Simulation summary

crystal	symmetry	functional	result
CoNbTe<sub>2</sub>	No. 14	r²SCAN+rVV10	volume of the unit cell 364.2 Å³; number of atoms in the cell 16
MgCdHg<sub>2</sub>Se<sub>4</sub>	No. 121	SOGGA11	unit cell volume 499.3 Å³; number of formula units Z 2
CaAl<sub>3</sub>	No. 166	DFT-r2SCAN	cell volume V (hexagonal axes) 729.0 Å³; number of atoms in the cell 36
Li<sub>2</sub>Mn<sub>3</sub>Te<sub>4</sub>	No. 121	DFT-HSE06	unit cell volume 540.0 Å³; number of atoms in the cell 18
α-TeVO<sub>4</sub>	-	DFT-PBE	volume of the conventional unit cell (Z = 4) 313.5 Å³
HfTiAsB	No. 186	HSEsol	unit cell volume 120.7 Å³; number of formula units Z 2
BaMg<sub>2</sub>AgAu	No. 107	HISS+SOC	unit cell volume (10 atoms) 263.7 Å³
LiCuInAlTe3S	P1	vdW-DF2	cell volume V 240.9 Å³; number of atoms in the cell 8
Ba2CeRuO6	Fm-3m	SevenNet-0 (machine-learned potential)	volume of the unit cell 617.1 Å³; number of formula units Z 4; volume per atom 15.43 Å³
Nb4W	P-1	DFT-PBEsol	unit cell volume (5 atoms) 85.34 Å³
Li<sub>4</sub>Cr<sub>3</sub>O<sub>8</sub>	No. 22	DFT-r2SCAN	unit cell volume (Z = 4) 530.4 Å³
YAu<sub>2</sub>InSe<sub>5</sub>	No. 2	r²SCAN+rVV10	cell volume V 1489 Å³; number of atoms in the cell 54